First-principles data

With r²SCAN+D3(BJ), we obtain for LuTaS4 in #10 a unit cell volume of 132.9 Å³ and a number of formula units Z of 1.
Calculations on Mo3SnS5Se3 in #156 with PBE+D3(BJ) yield a unit cell volume of 231.1 Å³, a number of atoms in the cell of 12 and a volume per atom of 19.26 Å³.
Calculations on HfZrInAl in #99 with TM yield a unit cell volume of 79.49 Å³, a number of formula units Z of 1 and a volume per atom of 19.87 Å³.
With TM, we obtain for Rh2CuAl in P4/mmm a unit cell volume (4 atoms) of 51.58 Å³.
Calculations on Lu6NbO12 in R-3 with MACE-MPA-0 (machine-learned potential) yield a unit cell volume (hexagonal axes) of 733.6 Å³, a number of formula units Z of 3 and a volume per atom of 12.87 Å³.
With PBE0, we obtain for claudetite (As2O3) in P21/c a unit cell volume (20 atoms) of 364.0 Å³.
Calculations on Na3LiI4 in Pm-3m with r2SCAN yield a unit cell volume of 257.3 Å³ and a number of formula units Z of 1.
Calculations on CsAgPo in #129 with LDA yield a unit cell volume of 212.3 Å³ and a number of formula units Z of 2.